(0001) FeCo3Ga2 surface (P-3m1), terminated by a half layer of Ga over Co and Ga | DFT (r2SCAN) | tensile surface stress averaged over directions 1.2 N/m